Calculated properties

Within DFT (r2SCAN), tetragonal Ca2ZrRh4As3 (P-4m2) is found to have a Fermi-level DOS projected onto Ca 3d orbitals (per eV per Ca atom) of 0.26, a Fermi-level DOS projected onto Zr 4d orbitals (per eV per Zr atom) of 0.76, a Fermi-level DOS projected onto Rh 4d orbitals (per eV per Rh atom) of 0.36, a Fermi-level DOS projected onto As 4s orbitals (per eV per As atom) of 0.028 and a Fermi-level DOS projected onto As 4p orbitals (per eV per As atom) of 0.28.

orthorhombic LaY5Al6 (Immm) was studied in DFT (r2SCAN) (remark: metallic, and in good metals electrons carry most of the heat), where its ratio of bulk to shear moduli (K/G) equals 2.05, its speed of sound (longitudinal) equals 4.93 km/s, its vt equals 2.68 km/s, its Debye sound velocity vD equals 2.99 km/s, its Debye temperature TD equals 309 K and its minimum lattice thermal conductivity equals 0.69 W/m·K.

Within r2SCAN+U, trigonal RbFe(SO4)2 (P-3) is found to have an electron effective mass m* of 11.00 m0.

a film of trigonal BaZnO2 (01-12) on tetragonal AlInAs2 (100) [zincblende (110)] was studied in r2SCAN+rVV10 with HSE06 band edges, where its valence band lineup (BaZnO2 measured from AlInAs2) equals -1.79 eV and its conduction band lineup (BaZnO2 measured from AlInAs2) equals 0.789 eV.

YScCu2Ge2 (P3m1) (on the lattice of YScAu2Ge2) was studied in DFT (r2SCAN), where its minimum optical phonon frequency ω_min at the Γ point (imaginary modes negative) equals 75.23 cm⁻¹.

hexagonal Ca2NiGa3 (P63/mmc) was studied in DFT (r2SCAN), where its ωp equals 3.88 eV, its root-mean-square Fermi velocity equals 5.65 ×10⁵ m/s, its bulk resistivity × electron mean free path equals 19.3 ×10⁻¹⁶ Ω m², its plasma frequency along the direction where it is lowest equals 3.24 eV, its largest principal plasma frequency equals 4.17 eV and its resistivity–mean free path product along the best axis equals 17.6 ×10⁻¹⁶ Ω m².

hexagonal MgHfZn4 (P6/mmm) was studied in DFT (r2SCAN), where its absorption cross section per unit volume of a small sphere in water from 400 to 700 nm equals 14 μm²/μm³ and its absorption cross section per unit volume of a small sphere in water from 700 to 1350 nm equals 7.5 μm²/μm³.

a (10-10)-oriented hexagonal Zr6NiBi2 surface (P-62m) (top layer Zr, then Bi) was studied in DFT (r2SCAN), where its specific surface energy equals 1.38 J m-2.

BaSr2Al2P4 (C2/m) was studied in r2SCAN+rVV10, where its elastic tensor component C11 equals 93.2 GPa, its elastic tensor component C12 equals 29.8 GPa, its elastic tensor component C13 equals 32.7 GPa, its elastic tensor component C22 equals 105 GPa, its elastic tensor component C23 equals 13.7 GPa and its elastic tensor component C33 equals 43.3 GPa.

Within DFT (r2SCAN), orthorhombic AgZn2Al3 (Cmc21) is found to have a bulk modulus B of 83 GPa.

NbVF6 (I4/mmm) (+3% biaxial strain in the (001) plane) was studied in DFT (r2SCAN), where its net magnetic moment μ equals 0.00 μB per atom.

Within DFT (r2SCAN), tetragonal Ca4Rh (I41/amd) is found to have a dip position in the reflection spectrum of 490 nm and a R_min at the reflectivity dip of 44 %.

Within DFT (r2SCAN), Sc5Ga2Sb (I4/mcm) is found to have a mean net atomic charge of Sc from Bader analysis of 1.31 e, a mean net atomic charge of Ga from Bader analysis of -2.04 e and a mean net atomic charge of Sb from Bader analysis of -2.24 e.

monoclinic KHICl (Pm) was studied in r2SCAN+rVV10, where its average volume of potassium atoms by Bader partitioning equals 22.6 Å^3, its average volume of hydrogen atoms by Bader partitioning equals 4.0 Å^3, its average volume of iodine atoms by Bader partitioning equals 56.9 Å^3 and its average volume of chlorine atoms by Bader partitioning equals 36.5 Å^3.

Fm-3m ScS(100) on Fm-3m Al(110), fit 3 was studied in r2SCAN+rVV10, where its work of interfacial separation equals 1.03 J m-2, its shortest nearest-neighbor distance across the interface equals 2.63 angstrom and its contact potential difference equals -1.46 eV.

rhombohedral In6AlAs6P (R3m) was studied in AM05, where its computed band-gap energy equals 0.00 eV.

Mg3Hg5S5Te3 (P3m1) was studied in DFT (r2SCAN), where its minimum optical phonon frequency ω_min at the Γ point (imaginary modes negative) equals 12.05 cm⁻¹.

Within DFT (r2SCAN), a (20-1)-oriented monoclinic Pt6Si5 surface (P21/m) is found to have a work function φ of 4.93 eV.

orthorhombic BrF3 (bromine(III) fluoride) (Cmc21) was studied in hybrid DFT (HSE06), where its computed band-gap energy equals 4.07 eV.

Lithium on the palladium site (LiPd) (next to 7 Mg, 6 Pd and 1 Sn) in monoclinic Mg5Pd6Sn (P2/m) (site fraction 1/12) was studied in optB86b-vdW, where its electronic DOS in a window of about ±0.4 eV centered on the Fermi energy equals 0.371 states/eV per atom.

Free holes in monoclinic GeSiS3 (P21/c) was studied in r2SCAN with spin–orbit coupling, where its S (900 K, doping 1e+18 cm⁻³) equals 753 uV/K, its S (900 K, doping 1e+19 cm⁻³) equals 554 uV/K, its S (900 K, doping 1e+20 cm⁻³) equals 356 uV/K and its S (900 K, doping 1e+21 cm⁻³) equals 155 uV/K.

monoclinic TiNiSi4 (C2/m) was studied in r2SCAN-L, where its electronic DOS in a window of about ±0.4 eV centered on the Fermi energy equals 0.370 states/eV per atom.

Within r2SCAN+rVV10, the (001) surface of Cs2BeF4 (Pnma) is found to have a semilocal electron affinity χ = E_vac − EC of -0.94 eV and a surface ionisation energy I at the semilocal level of 7.02 eV.

Ba on Rb's site in Rb2Pd3Se4 (Fddd) (in the growth that favours it most) was studied in r2SCAN+rVV10 with HSE06 band edges (remark: further charges may be stable), where its E_form (EF at midgap) equals 0.64 eV.